Simulation summary

When RbSbS2 (space group P-1) is calculated with r2SCAN+rVV10, the bulk modulus is 22 GPa.
We ran DFT (r2SCAN) on WNi12Zn3 (space group P4/mmm) and found that its bulk modulus is 209 GPa.
We ran r2SCAN+U on MgNiW2O8 (space group P1) and found that its bulk modulus is 129 GPa.
When Sc4C2S (space group Cmcm) is calculated with DFT (r2SCAN), the bulk modulus is 120 GPa.
When Y2Pt5P2 (space group P4/mmm) is calculated with DFT-PBEsol, the bulk modulus is 174 GPa.
We ran DFT (r2SCAN) on NaCuO2 (space group C2/m) and found that its bulk modulus is 74 GPa.
We ran r2SCAN+rVV10 on CsK2Au3Bi2 (space group R-3m) and found that its bulk modulus is 23 GPa.
When Ta2WS6 (space group P6_3/mcm) is calculated with DFT (r2SCAN), the bulk modulus is 43 GPa.
We ran BEEF-vdW on C49 ZrSi2 and found that its bulk modulus is 127 GPa.
When MgHf4N5 (space group I4/m) is calculated with DFT (r2SCAN), the bulk modulus is 258 GPa.
When Fe4Co5 (space group I4/mmm) is calculated with DFT (r2SCAN), the bulk modulus is 196 GPa.
When Cd5HgS4Te2 (space group P3m1) is calculated with Stillinger-Weber (force field), the bulk modulus is 54 GPa.
We ran DFT (r2SCAN) on Ti4Te5S (space group C2/m) and found that its bulk modulus is 52 GPa.
We ran DFT (r2SCAN) on Sc4Ru3Ga (space group R-3m) and found that its bulk modulus is 135 GPa.
We ran DFT (r2SCAN) on Cu3ZnTe4 (space group I-42m) and found that its bulk modulus is 58 GPa.
We ran DFT (r2SCAN) on Hf4CN (space group Imma) and found that its bulk modulus is 163 GPa.
When Hf2TiSi2 (space group P4/mbm) is calculated with DFT (r2SCAN), the bulk modulus is 151 GPa.
We ran DFT (r2SCAN) on RbRuF6 (space group R-3m) and found that its bulk modulus is 19 GPa.
We ran DFT (r2SCAN) on CdIn10S16 (space group P-4m2) (non-spin-polarized) and found that its bulk modulus is 61 GPa.
We ran r2SCAN+U on BaFeRhO6 (space group P312) and found that its bulk modulus is 96 GPa.
We ran DFT (r2SCAN) on NdZn3Sn (space group I4mm) and found that its bulk modulus is 75 GPa.
When MnCoPdAu6 (space group Cm) is calculated with DFT-PBEsol, the bulk modulus is 173 GPa.
When ReCd7In16Ge8As32 (space group I-42m) is calculated with r2SCAN+rVV10, the bulk modulus is 62 GPa.
When ZrP2O6H2 (space group P-3m1) is calculated with rev-vdW-DF2, the bulk modulus is 40 GPa.
We ran DFT (r2SCAN) on TlC4O2F2 (space group P-1) and found that its bulk modulus is 21 GPa.
We ran DFT-PBEsol on KNaTaWO6 (space group R3m) and found that its bulk modulus is 213 GPa.
When MoNiCu (space group P-6m2) is calculated with DFT (r2SCAN), the bulk modulus is 236 GPa.
When BaGaON (space group Pca2_1) is calculated with DFT (r2SCAN), the bulk modulus is 94 GPa.
We ran DFT (r2SCAN) on B-Nb2O5 (space group C2/c) and found that its bulk modulus is 122 GPa.
When MnPtSnO6 (space group P4_2nm) is calculated with r2SCAN+U, the bulk modulus is 230 GPa.
When Bi4Se5S (space group C2/m) is calculated with r2SCAN+rVV10, the bulk modulus is 34 GPa.
When Ni3ZnGa3 (space group Ia-3d) is calculated with DFT (r2SCAN), the bulk modulus is 152 GPa.